Task: estimate the DFT-r2SCAN result for CeCoSi2 (space group #63).
Answer: enthalpy of formation -0.7 eV/atom

Q: What does DFT-r2SCAN give for LiSr3IrO6 (space group C2/c)?
A: The enthalpy of formation is -2.4 eV/atom.

Q: What does DFT-HSE06 give for LaTaO4 (lanthanum tantalate) (space group #36)?
A: The enthalpy of formation is -3.4 eV/atom.

Task: estimate the DFT-r2SCAN result for Ti2Ge (space group I4/mmm).
Answer: enthalpy of formation -0.6 eV/atom

Task: estimate the PBEsol+D3(BJ)+SOC result for In3Al3P2As4 (space group P3m1) (remark: doubtful: it includes the strain energy of another functional's geometry).
Answer: enthalpy of formation -0.2 eV/atom

Q: What does optB88-vdW give for Ti2VB6 (space group P6/mmm) (remark: doubtful: it includes the strain energy of another functional's geometry)?
A: The enthalpy of formation is -0.9 eV/atom.

Q: What does r2SCAN+rVV10 give for CaSn2Sb2 (space group #166)?
A: The enthalpy of formation is -0.5 eV/atom.

Q: What does r2SCAN+rVV10 give for Y2ZnSe4 (space group #227)?
A: The enthalpy of formation is -1.8 eV/atom.

Q: What does DFT-r2SCAN give for Ga2AlTe3 (space group #12)?
A: The enthalpy of formation is -0.5 eV/atom.

Q: What does DFT-r2SCAN give for Na2BrF8 (space group C2/m)?
A: The enthalpy of formation is -1.6 eV/atom.

Task: estimate the DFT-r2SCAN result for Y5Pd4Ga (space group P4/mmm).
Answer: enthalpy of formation -0.8 eV/atom

Q: What does PET-MAD-S 1.6 (machine-learned potential) give for Rb2Cu2STe (space group Amm2)?
A: The enthalpy of formation is -0.8 eV/atom.

Task: estimate the DFT-r2SCAN result for PbBiVO5 (space group P-1).
Answer: enthalpy of formation -1.9 eV/atom

Q: What does DFT-r2SCAN give for Na2TlInBr4 (space group #10)?
A: The enthalpy of formation is -1.4 eV/atom.

Q: What does r2SCAN-L give for GaAl2B2Sb5 (space group #160)?
A: The enthalpy of formation is 0.1 eV/atom.

Q: What does DFT-r2SCAN give for Pb3V2O8 (lead orthovanadate) (space group #166)?
A: The enthalpy of formation is -2.1 eV/atom.
As measured, Pb3V2O8 (P21/c) has a formation enthalpy of -2374 kJ/mol (298 K).